First-principles data

At the r2SCAN level, SmPd2Al3 (P6/mmm) shows a cell volume of 106.7 Å³ and a number of formula units Z of 1.

At the PBEsol level, ScInAlN$_{3}$ (P3m1) shows a unit cell volume (Z = 1) of 64.25 Å³ and a volume per atom of 10.71 Å³.